{"compound": "palladium gallium selenide (Pd8Ga2Se)", "space_group": "C2/m", "method": "DFT (r2SCAN)", "Pd 4d PDOS at E_F (states/eV/Pd atom)": 0.30, "Ga 4s PDOS at E_F (states/eV/Ga atom)": 0.060, "Ga 4p PDOS at E_F (states/eV/Ga atom)": 0.35, "Se 4p PDOS at E_F (states/eV/Se atom)": 0.47}
{"compound": "intermetallic Sr2IrGa7", "space_group": "P-4m2", "method": "DFT (r2SCAN)", "Sr 4d PDOS at E_F (states/eV/Sr atom)": 0.34, "Ir 5d PDOS at E_F (states/eV/Ir atom)": 0.91, "Ga 4s PDOS at E_F (states/eV/Ga atom)": 0.056, "Ga 4p PDOS at E_F (states/eV/Ga atom)": 0.28}
{"compound": "intermetallic ZrPd6Sn", "space_group": "P4/mmm", "method": "DFT (r2SCAN)", "Zr 4d PDOS at E_F (states/eV/Zr atom)": 0.23, "Pd 4d PDOS at E_F (states/eV/Pd atom)": 0.098, "Sn 5s PDOS at E_F (states/eV/Sn atom)": 0.025, "Sn 5p PDOS at E_F (states/eV/Sn atom)": 0.39}
{"compound": "vanadium iron silicide (VFe3Si2)", "space_group": "P-3m1", "method": "DFT (r2SCAN)", "V 3d PDOS at E_F (states/eV/V atom)": 0.52, "Fe 3d PDOS at E_F (states/eV/Fe atom)": 0.28, "Si 3p PDOS at E_F (states/eV/Si atom)": 0.041}
{"compound": "intermetallic SrAu3Sn", "space_group": "I4mm", "method": "DFT (r2SCAN)", "Sr 4d PDOS at E_F (states/eV/Sr atom)": 0.46, "Au 5d PDOS at E_F (states/eV/Au atom)": 0.094, "Sn 5s PDOS at E_F (states/eV/Sn atom)": 0.10, "Sn 5p PDOS at E_F (states/eV/Sn atom)": 0.72}
{"compound": "intermetallic Ta2Nb3Al", "space_group": "Cmmm", "method": "DFT (r2SCAN)", "Ta 5d PDOS at E_F (states/eV/Ta atom)": 1.01, "Nb 4d PDOS at E_F (states/eV/Nb atom)": 0.96, "Al 3p PDOS at E_F (states/eV/Al atom)": 0.37}
{"compound": "La2TiAu3Ge4", "space_group": "P-4m2", "method": "DFT (r2SCAN)", "La 5d PDOS at E_F (states/eV/La atom)": 0.62, "La 4f PDOS at E_F (states/eV/La atom)": 0.078, "Ti 3d PDOS at E_F (states/eV/Ti atom)": 1.35, "Au 5d PDOS at E_F (states/eV/Au atom)": 0.089, "Ge 4s PDOS at E_F (states/eV/Ge atom)": 0.027, "Ge 4p PDOS at E_F (states/eV/Ge atom)": 0.19}
{"compound": "strontium copper silicide (Sr2Cu2Si)", "space_group": "C2/c", "method": "DFT (r2SCAN)", "Sr 4d PDOS at E_F (states/eV/Sr atom)": 0.28, "Cu 3d PDOS at E_F (states/eV/Cu atom)": 0.047, "Si 3p PDOS at E_F (states/eV/Si atom)": 0.16}
{"compound": "intermetallic Ca3Ga2", "space_group": "Immm", "method": "DFT (r2SCAN)", "Ca 3d PDOS at E_F (states/eV/Ca atom)": 0.33, "Ga 4s PDOS at E_F (states/eV/Ga atom)": 0.014, "Ga 4p PDOS at E_F (states/eV/Ga atom)": 0.49}
{"compound": "Ba2NiSn3", "space_group": "Fmmm", "method": "DFT (r2SCAN)", "Ba 5d PDOS at E_F (states/eV/Ba atom)": 0.50, "Ni 3d PDOS at E_F (states/eV/Ni atom)": 1.01, "Sn 5s PDOS at E_F (states/eV/Sn atom)": 0.017, "Sn 5p PDOS at E_F (states/eV/Sn atom)": 0.52}
{"compound": "RuSi", "space_group": "C2/m", "method": "DFT (r2SCAN)", "Ru 4d PDOS at E_F (states/eV/Ru atom)": 0.67, "Si 3p PDOS at E_F (states/eV/Si atom)": 0.13}
{"compound": "CeCuNpS4", "space_group": "P21/m", "method": "DFT (r2SCAN)", "Ce 5d PDOS at E_F (states/eV/Ce atom)": 0.011, "Ce 4f PDOS at E_F (states/eV/Ce atom)": 1.79, "Cu 3d PDOS at E_F (states/eV/Cu atom)": 0.032, "Np 6d PDOS at E_F (states/eV/Np atom)": 0.011, "Np 5f PDOS at E_F (states/eV/Np atom)": 0.13, "S 3p PDOS at E_F (states/eV/S atom)": 0.042}
{"compound": "RhLaPN", "space_group": "P4/nmm", "method": "DFT (r2SCAN)", "La 5d PDOS at E_F (states/eV/La atom)": 0.46, "La 4f PDOS at E_F (states/eV/La atom)": 0.10, "Rh 4d PDOS at E_F (states/eV/Rh atom)": 0.79, "P 3p PDOS at E_F (states/eV/P atom)": 0.19, "N 2p PDOS at E_F (states/eV/N atom)": 0.068}
{"compound": "V5GaAl2", "space_group": "I4/mmm", "method": "DFT (r2SCAN)", "V 3d PDOS at E_F (states/eV/V atom)": 1.17, "Ga 4s PDOS at E_F (states/eV/Ga atom)": 0.012, "Ga 4p PDOS at E_F (states/eV/Ga atom)": 0.15, "Al 3p PDOS at E_F (states/eV/Al atom)": 0.18}
{"compound": "intermetallic V2Ni9Pd", "space_group": "P4/mmm", "method": "DFT (r2SCAN)", "V 3d PDOS at E_F (states/eV/V atom)": 0.56, "Ni 3d PDOS at E_F (states/eV/Ni atom)": 0.39, "Pd 4d PDOS at E_F (states/eV/Pd atom)": 0.56}
{"compound": "titanium iron germanide (TiFe6Ge6)", "space_group": "P6/mmm", "method": "DFT (r2SCAN)", "Ti 3d PDOS at E_F (states/eV/Ti atom)": 0.69, "Fe 3d PDOS at E_F (states/eV/Fe atom)": 0.15, "Ge 4s PDOS at E_F (states/eV/Ge atom)": 0.011, "Ge 4p PDOS at E_F (states/eV/Ge atom)": 0.053}